DFT results

crystal & space group & method & heat capacity at constant pressure at 300 K by r2SCAN [J/(mol K)] \\
\hline
Pd3Cu13 & P4/mmm & r2SCAN, quasi-harmonic to first order, at constant pressure, with the electrons' part, if any & 392 \\